DFT results

compound; space group; theory; result
Sc2Ti2C3; C2/m; r2SCAN; "magnetization 0.037 T; spin polarization ratio at the Fermi level -52 %"
BaRuAgP; P4/nmm; r2SCAN; "ratio of absorption cross-section to particle volume for a small sphere suspended in water at wavelengths of 400 to 700 nm 21 μm²/μm³; ratio of absorption cross-section to particle volume for a small sphere suspended in water at wavelengths of 700 to 1350 nm 7.6 μm²/μm³"